{"formula": "SrBaGe3", "sg": "Cmcm", "xc": "PET-OMAD-S (machine-learned potential)", "unit cell volume [Å³]": 553.0, "number of atoms in the cell": 20}
{"formula": "rock-salt TlCl", "sg": "Fm-3m", "xc": "PBEsol", "unit cell volume [Å³]": 253.6, "number of formula units Z": 4}
{"formula": "AsS2", "sg": "C2/m", "xc": "HSE06+D3", "unit cell volume (Z = 4) [Å³]": 249.7}
{"formula": "Sn3CuCo2Hf3", "sg": "P3m1", "xc": "r2SCAN", "unit cell volume (9 atoms) [Å³]": 171.0, "volume per atom [Å³]": 19.00}
{"formula": "Cu4SrSbP2", "sg": "P4/mmm", "xc": "r2SCAN", "unit cell volume [Å³]": 142.4, "number of atoms in the cell": 8}
{"formula": "In2Pu", "sg": "Fd-3m", "xc": "HSE06", "unit cell volume (Z = 8) [Å³]": 614.6}
{"formula": "TaLi3S4", "sg": "Pmmm", "xc": "PBE", "unit cell volume (8 atoms) [Å³]": 141.6, "volume per atom [Å³]": 17.70}
{"formula": "Re3Mo4W5Si24", "sg": "C2/m", "xc": "r2SCAN", "unit cell volume (72 atoms) [Å³]": 956.2, "volume per atom [Å³]": 13.28}
{"formula": "PtMgBa", "sg": "Pnma", "xc": "LDA", "unit cell volume [Å³]": 293.3, "number of formula units Z": 4, "volume per atom [Å³]": 24.44}
{"formula": "Be13Cu2Te14", "sg": "P3m1", "xc": "r2SCAN+rVV10", "unit cell volume (Z = 1) [Å³]": 645.2}
{"formula": "Ga3P2As", "sg": "Pmn21", "xc": "PET-OMAD-S (machine-learned potential)", "unit cell volume (Z = 2) [Å³]": 251.1}
{"formula": "Zr3ZnN", "sg": "Cmcm", "xc": "r2SCAN+rVV10", "unit cell volume (Z = 4) [Å³]": 339.1, "volume per atom [Å³]": 16.96}
{"formula": "ZrTiSb", "sg": "I4/mmm", "xc": "PBEsol", "unit cell volume (12 atoms) [Å³]": 243.7, "volume per atom [Å³]": 20.31}
{"formula": "C14H11N3O4", "sg": "P21", "xc": "r2SCAN+rVV10", "unit cell volume (64 atoms) [Å³]": 604.8}
{"formula": "VO5As", "sg": "Cc", "xc": "r2SCAN", "unit cell volume [Å³]": 408.8, "number of atoms in the cell": 28}
{"formula": "Er2CdS4", "sg": "Fd-3m", "xc": "vdW-DF3-opt2", "unit cell volume (Z = 8) [Å³]": 1373, "volume per atom [Å³]": 24.51}
{"formula": "AlCsSi", "sg": "P-6m2", "xc": "GAM", "unit cell volume [Å³]": 99.23, "number of atoms in the cell": 3}
{"formula": "Cs2PbClI2Br3", "sg": "Fmm2", "xc": "r2SCAN", "unit cell volume (Z = 4) [Å³]": 1446}
{"formula": "WHfS4", "sg": "C2/m", "xc": "rVV10", "unit cell volume (Z = 2) [Å³]": 244.2}
{"formula": "Hf2CB", "sg": "P4/nmm", "xc": "LDA", "unit cell volume [Å³]": 101.4, "number of formula units Z": 2, "volume per atom [Å³]": 12.67}
{"formula": "body-centered cubic Ni", "xc": "r2SCAN", "unit cell volume [Å³]": 21.18, "number of atoms in the cell": 2}
{"formula": "Ga3PO7", "sg": "R3m", "xc": "GFN1-xTB (tight binding)", "unit cell volume (hexagonal axes, 33 atoms) [Å³]": 390.7}
{"formula": "cubic TiS2", "sg": "Fd-3m", "xc": "LDA", "unit cell volume [Å³]": 857.7, "number of atoms in the cell": 48}
{"formula": "Cd2HgS3", "sg": "P3m1", "xc": "PBE", "unit cell volume [Å³]": 157.8, "number of atoms in the cell": 6}
{"formula": "Al2PtMo4Nb", "sg": "Pm", "xc": "r2SCAN", "unit cell volume (Z = 1) [Å³]": 124.1}
{"formula": "Pb2CaMoO6", "sg": "C2/m", "xc": "N12", "unit cell volume [Å³]": 278.0, "number of formula units Z": 2}
{"formula": "Ti2YCeLa2O10", "sg": "Pmn21", "xc": "r2SCAN", "unit cell volume (32 atoms) [Å³]": 474.9}
{"formula": "BiPtY", "sg": "F-43m", "xc": "rev-vdW-DF2", "unit cell volume (12 atoms) [Å³]": 301.6, "volume per atom [Å³]": 25.13}
{"formula": "ScPdAuSn", "sg": "F-43m", "xc": "MS-PBEl", "unit cell volume [Å³]": 294.1, "number of formula units Z": 4}
{"formula": "AlSc3N4", "sg": "I4/mmm", "xc": "SevenNet-l3i5 (machine-learned potential)", "unit cell volume [Å³]": 174.2, "number of formula units Z": 2}
{"formula": "Ba4O8IH", "sg": "Amm2", "xc": "r2SCAN+rVV10", "unit cell volume [Å³]": 458.6, "number of atoms in the cell": 28}
{"formula": "TaBa2KO5", "sg": "Immm", "xc": "r2SCAN", "unit cell volume [Å³]": 315.5, "number of formula units Z": 2, "volume per atom [Å³]": 17.53}